First-principles data

Pt7RhLa2P (Amm2, No. 38) by DFT (r2SCAN) -> energy above hull 19 meV/atom, cohesive energy 6.11 eV/atom, states at Fermi level 0.42 per eV per atom, unenhanced Sommerfeld coefficient 10.8 mJ/(mol K²), density 14.55 g/cm³, formation energy with spin-orbit coupling -0.951 eV/atom
HfTiZr4Ga4 (P4/m) by PBEsol+DMFT -> electronic heat capacity coefficient γ 41.60 mJ/(mol K²)
GaInHf4N2 (P-6m2, No. 187) by DFT (r2SCAN) -> energy above hull 24 meV/atom, cohesive energy 6.21 eV/atom, states at Fermi level 0.26 per eV per atom, unenhanced Sommerfeld coefficient 4.96 mJ/(mol K²), density 11.98 g/cm³, formation energy with spin-orbit coupling -1.178 eV/atom
Mg2SrP2 (P-3m1, No. 164) by DFT (r2SCAN) -> isochoric heat capacity (50 K) 21.0 J/(mol K), isochoric heat capacity (100 K) 60.5 J/(mol K), isochoric heat capacity (200 K) 100.0 J/(mol K), isochoric heat capacity (298 K) 112.5 J/(mol K), isochoric heat capacity (600 K) 121.5 J/(mol K), isochoric heat capacity (1000 K) 123.5 J/(mol K)
triclinic WO3 (P-1) by DFT (r2SCAN) -> vibrational entropy (50 K) 5.2 J/(mol K), vibrational entropy (100 K) 18.8 J/(mol K), vibrational entropy (200 K) 49.6 J/(mol K), vibrational entropy (298 K) 75.6 J/(mol K), vibrational entropy (600 K) 133.2 J/(mol K), vibrational entropy (1000 K) 180.8 J/(mol K); vs lab value: standard entropy = 76 J/(mol K) (triclinic)
Al4ZnPt (I4_1/amd, No. 141) by DFT (r2SCAN) -> energy above hull 0.0 meV/atom, cohesive energy 4.11 eV/atom, states at Fermi level 0.31 per eV per atom, unenhanced Sommerfeld coefficient 4.38 mJ/(mol K²), density 5.94 g/cm³, formation energy with spin-orbit coupling -0.519 eV/atom
Y2Mg7 (R-3m) by DFT (r2SCAN) -> energy above hull 50 meV/atom, cohesive energy 2.29 eV/atom, states at Fermi level 0.67 per eV per atom, unenhanced Sommerfeld coefficient 14.31 mJ/(mol K²), density 2.53 g/cm³
MoTaB2 (Amm2, No. 38) by DFT (r2SCAN) -> energy above hull 0.0 meV/atom, cohesive energy 7.20 eV/atom, states at Fermi level 0.37 per eV per atom, unenhanced Sommerfeld coefficient 3.48 mJ/(mol K²), density 11.53 g/cm³, formation energy with spin-orbit coupling -0.710 eV/atom
WMo2Te2S4 (P3m1) by r2SCAN+rVV10 -> energy above hull 86 meV/atom, cohesive energy 4.84 eV/atom, states at Fermi level 0.07 per eV per atom, unenhanced Sommerfeld coefficient 1.44 mJ/(mol K²), density 6.69 g/cm³, formation energy with spin-orbit coupling -0.641 eV/atom
MoNb3 (Fm-3m, No. 225) by r2SCAN+Gutzwiller -> mass enhancement by the Gutzwiller approximation 1.03, electronic heat capacity coefficient γ by the Gutzwiller approximation, per formula unit 10.2 mJ/(mol K²), root-mean-square local moment along one axis by the Gutzwiller approximation, on the most magnetic site 1.71 μB; vs lab value: Nb0.75Mo0.25 (alloy, bcc, Im-3m): Sommerfeld coefficient = 4.52 mJ/(mol K²)
silver iodide (AgI) (F-43m, No. 216), element: Ag by r2SCAN+rVV10, harmonic -> ratio of the lowest phonon gap's upper edge to its lower (1 if there is no gap) by r2SCAN 1.16, zero-point energy by r2SCAN 14.2 meV per atom, vibrational entropy at 298 K by r2SCAN 113.2 J/(mol K), mean frequency of Ag's vibrations by r2SCAN 68 cm⁻¹, mean force constant of Ag by r2SCAN 41 N/m, root-mean-square displacement of Ag along one axis at 0 K by r2SCAN 0.0655 Å; vs lab value: AgI (phase not stated): standard entropy = 115.5 J/(mol K) (298 K)
GaAgTi (P4/nmm, No. 129) by PBEsol+DMFT -> electronic heat capacity coefficient γ 6.258 mJ/(mol K²)